First-principles data

We ran r²SCAN on Fe(CN)₂ (space group P4₂/mnm, No. 136) and found that its unit cell volume (Z = 2) is 116.9 Å³.

We ran PET-OMAD-S (machine-learned potential) on In4As3Sb (space group P3m1) and found that its cell volume is 238.4 Å³ and its number of atoms in the cell is 8.

We ran optB88-vdW on AuLiCuPSe₄ (space group I-4, No. 82) and found that its unit cell volume (Z = 2) is 375.0 Å³.

We ran PBEsol+D3 on C₉H₆FNO₃Se (space group P-1, No. 2) and found that its cell volume is 431.5 Å³ and its number of formula units Z is 2.

When BaAl2O4 (space group C2) is calculated with r2SCANh, the unit cell volume (28 atoms) is 414.4 Å³.

When MgIrPdGa (space group F-43m, No. 216) is calculated with r²SCAN, the cell volume V is 230.6 Å³, the number of atoms in the cell is 16 and the volume per atom is 14.41 Å³.

When ThMo₆Se₈ (space group R-3, No. 148) is calculated with r2SCAN+rVV10, the volume of the conventional unit cell (hexagonal axes, 45 atoms) is 922.0 Å³.

When WSTe (space group R3m, No. 160) is calculated with DFT-LDA, the volume of the conventional unit cell (hexagonal axes) is 181.2 Å³ and the number of atoms in the cell is 9.